First-principles data

Within r2SCAN meta-GGA, cubic chromium disilicide (CrSi2) in Fm-3m, #225 (remark: another spin order may be lower) is found to have a total spin moment of 3.16 μB per formula unit.

hexagonal P1 Rb1 Se2 Ta2 in P6_3/mmc, #194 was studied in r2SCAN+rVV10, where its total spin moment equals 0.00 μB per formula unit.

Within r2SCAN meta-GGA, trigonal Hf1 Mn1 Sb2 in P-3m1, #164 is found to have a total spin moment of 4.3 μB per formula unit.

tetragonal O5 Sc2 Sr3 Te1 in P4/mmm, #123 was studied in r2SCAN meta-GGA, where its total spin moment equals 0.00 μB per formula unit.

Within r2SCAN meta-GGA, monoclinic Fe1 Sc2 Si1 Sn1 in C2/m, #12 is found to have a total spin moment of 0.00 μB per formula unit.

triclinic Ag1 F6 Ti1 in P-1, #2 was studied in optB88-vdW (remark: other calculations of this phase find no net moment), where its total spin moment equals 1.00 μB per formula unit.

Within r2SCAN meta-GGA, cubic C4 Hf3 Nb1 in Pm-3m, #221 is found to have a total spin moment of 0.00 μB per formula unit.

Hf2Fe17 in R-3m was studied in r2SCAN meta-GGA, where its total spin moment equals 41.71 μB per formula unit.

hexagonal Sb3 Se1 Zr5 in P6_3/mcm, #193 was studied in r2SCAN meta-GGA, where its total spin moment equals 0.00 μB per formula unit.

Within r2SCAN meta-GGA, rhombohedral Na1 O6 Rb1 Ta2 in R3m, #160 is found to have a total spin moment of 0.00 μB per formula unit.

tetragonal I1 Ir1 La1 in P4/nmm, #129 was studied in r2SCAN meta-GGA, where its total spin moment equals 0.00 μB per formula unit.

Within r2SCAN+rVV10, rhombohedral nickel perchlorate (Ni(ClO4)2) in R-3, #148 (remark: the magnetic order is undecided) is found to have a total spin moment of 2.00 μB per formula unit.

Within r2SCAN+U, monoclinic Al2 As1 Mo2 O12 in C2/c, #15 (remark: the magnetic order is undecided) is found to have a total spin moment of 1.00 μB per formula unit.

Within r2SCAN+rVV10, orthorhombic Rb1 Se4 V2 in Pnnm, #58 is found to have a total spin moment of 0.00 μB per formula unit.

Within r2SCAN meta-GGA, trigonal Ac3 Ir1 in P-3m1, #164 is found to have a total spin moment of 0.00 μB per formula unit.

trigonal Po2 Th1 in P-3m1, #164 was studied in r2SCAN+U+rVV10, where its total spin moment equals 0.00 μB per formula unit.